Calculated properties

Q: What does SevenNet-0 (machine-learned potential) give for trigonal NaLi2IrH6 (#164)?
A: The formation energy is -0.5 eV/atom.

Task: estimate the DFT (PBEsol) result for monoclinic Al3Se2S (#12) (C2/m ordering).
Answer: density of states within about 0.4 eV of the Fermi level 0.403 states/eV per atom and energy relative to the Immm order 1.000 meV/atom

Q: What does r2SCAN meta-GGA give for orthorhombic La2Cu2O5 (#55)?
A: The mean Bader charge (La) is 2.13 e, the mean Bader charge (Cu) is 1.07 e and the mean Bader charge (O) is -1.28 e.

Q: What does HSE06 hybrid DFT give for the complex formed by F at the O position and Mg at the Hf position in baddeleyite-type HfO2?
A: The net spin moment (charge -1) is 0 μB.

Q: What does r2SCAN with HSE06 band edges give for Nd on Ca's site in Ca4NiO6 (R-3c) (site 18e at 0.37 0 0.25) (remark: further charges may be stable)?
A: The zero phonon line (hole capture at charge 0) is 2.12 eV, the relaxation energy (hole capture at charge 0) is 0.73 eV, the mean phonon energy (hole capture at charge 0) is 55 meV, the lower bound on the Huang Rhys factor (hole capture at charge 0) is 13.1, the classical barrier to nonradiative capture (hole capture at charge 0) is 0.67 eV and the emission peak if radiative (hole capture at charge 0) is 1.39 eV.

Task: estimate the r2SCAN+rVV10 result for InGaSb2(100) [zincblende (110)] with a Mg(0001) overlayer.
Answer: shortest distance across 2.78 Å and interface dipole -0.332 eV

Task: estimate the r2SCAN meta-GGA result for cubic LiSr4B3P6 (#229).
Answer: magnetic moment 0.0 μB/atom

Task: estimate the HSE06 hybrid DFT result for Mo on W's site next to a vacancy of W in 2H-WSe2 (P63/mmc).
Answer: transition level above valence band (0/-1) 0.44 eV, transition level below conduction band (0/-1) 1.01 eV, transition level above valence band (-1/-2) 0.90 eV, transition level below conduction band (-1/-2) 0.54 eV, transition level above valence band (-2/-3) 1.35 eV and transition level below conduction band (-2/-3) 0.10 eV

Q: What does r2SCAN meta-GGA give for Fr3HCl2 (P-3m1)?
A: The elastic constant C33 is 16.45 GPa, the elastic constant C44 is 9.46 GPa, the Poisson's ratio (Hill average) is 0.290, the longitudinal speed of sound in a polycrystal is 1.957 km/s, the transverse speed of sound in a polycrystal is 1.065 km/s and the elastic Debye temperature is 101.5 K.

When BeS (F-43m) is measured, the cohesive energy is 199.7 kcal/mol. When BeS (ZnS type, F-43m) is measured, the density is 2.36 g/cm³.
Task: estimate the r2SCAN meta-GGA result for BeS (P63mc).
Answer: energy above hull 0.0 meV/atom, cohesive energy 4.60 eV/atom and density 2.36 g/cm³

Q: What does r2SCAN meta-GGA give for the N 1s core level of orthorhombic SiNF (#31) (reference: TiN, in space group 225)?
A: The binding energy from the valence band top is 396.37 eV, the binding energy shift is -0.80 eV, the initial state part of the shift is -3.20 eV and the screening part of the shift is 2.40 eV.

Q: What does r2SCAN+rVV10 give for P63/mmc Mg(10-10) on P4/mmm K2PtCl4(100) (remark: this method failed a lab check: work of separation)?
A: The work of separation is 0.25 J/m².